Computed values

H₂Ta(111) (Fm3̄m), 5.2 Å thick film by r2SCAN+SOC → surface energy 1.13 J/m^2
AsSc₆Se₃Si₂ (C2/m) by r2SCAN meta-GGA → EFG tensor eigenvalue Vzz for Si -0.33 ×10²¹ V/m², (Vxx − Vyy)/Vzz at the Si site 0.50, EFG tensor eigenvalue Vzz for As 0.31 ×10²¹ V/m², (Vxx − Vyy)/Vzz at the As site 0.15, size of the As NMR quadrupolar coupling CQ 2.37 MHz, highest-frequency As NQR line 1.19 MHz
As₃Ga₂In₄Sb₃ (P4̄m2) by r2SCANh → calculated Eg (direct) 0.375 eV
NpO₂ (Fm3̄m) by r2SCAN+U → spin splitting between the valence band edges 1.59 eV, energy of the other spin channel's band edge above the conduction band minimum 0.88 eV
Br₂I₄Rb₂Tc (C2/m) by r2SCAN+rVV10 → effective mass of holes in the b direction 0.61 m0, mh* (⊥ ab plane) 0.64 m0, hole effective mass along the a axis 12 m0
BMnW (P4/mbm), lattice parameters set to MoWB values by DFT (PBEsol) → magnetization M 0.51 μ_B/atom
B₃FN₂O (Pmmn), start: r²SCAN by G0W0@r2SCAN → lowest direct QP gap from one-shot GW starting from r2SCAN 7.92 eV, ΔEg (direct minus fundamental, G0W0 from r²SCAN) 0.20 eV
GeLaSc(0001) (P6̄2m) by r2SCAN meta-GGA → surface energy 1.15 J/m^2
NaO₈Rh₃Tl₂ (R3m) by r2SCAN meta-GGA → Tl 6s orbital occupancy per atom 1.1, normalized first moment of the occupied Tl 6s projected density of states about EF -5.18 eV, Tl 6p orbital occupancy per atom 0.7, normalized first moment of the occupied Tl 6p projected density of states about EF -4.43 eV, Rh 4d orbital occupancy per atom 7.2, normalized first moment of the occupied Rh 4d projected density of states about EF -2.49 eV
Na₅O₆U (C2/m) by r2SCAN meta-GGA (remark: may be too low, without LO-TO splitting) → upper limit of the phonon spectrum 655 cm-1
Ba3FeRu2O9 (P63mc) by r2SCAN+U → Ba 5p orbital occupancy per atom 5.9, normalized first moment of the occupied Ba 5p projected density of states about EF -11.80 eV, Fe 3d orbital occupancy per atom 5.7, normalized first moment of the occupied Fe 3d projected density of states about EF -6.43 eV, Ru 4d orbital occupancy per atom 5.7, normalized first moment of the occupied Ru 4d projected density of states about EF -4.26 eV
non-crystalline S-Te-As (20 at.% Te and 7 at.% As, balance S) by r2SCAN+rVV10 (remark: a learned potential made the glass) → harmonic heat capacity at 100 K 0.273 kJ/(kg K), harmonic heat capacity at 150 K 0.338 kJ/(kg K), harmonic heat capacity at 200 K 0.377 kJ/(kg K), harmonic heat capacity at 250 K 0.401 kJ/(kg K), harmonic heat capacity at room temperature 0.417 kJ/(kg K), harmonic heat capacity at 400 K 0.434 kJ/(kg K)